DFT (r2SCAN) run on NbNiGe2 (P4/nmm) finished: calculated electronic band gap = 0.00 eV
hybrid DFT (HSE06) run on LiAlGeS4 (I-4) finished: calculated electronic band gap = 3.77 eV
vdW-DF2 run on SnTiSe4 (P-42c), in the unit cell of SnGeSe4 finished: calculated electronic band gap = 0.00 eV
DFT (PBEsol) run on FeCoAl (P3m1) finished: calculated electronic band gap = 0.00 eV
mTASK run on Ta3AsS6 (P2_1/m) finished: calculated electronic band gap = 0.00 eV
hybrid DFT (HSE06) run on silver bismuth sulfide (R-3m) finished: calculated electronic band gap = 1.11 eV [lab value: AgBiS2 (cubic distorted rocksalt, Fm-3m): optical gap 0.9 eV (bulk)]
DFT (r2SCAN) run on ordered Hg0.25Zn0.75S (P3m1), biaxial ε_∥ = -2%, (0001) plane finished: calculated electronic band gap = 1.20 eV
r2SCANh run on AcSBr (P4/nmm), -1.2% axial strain in the [001] direction finished: calculated electronic band gap = 4.21 eV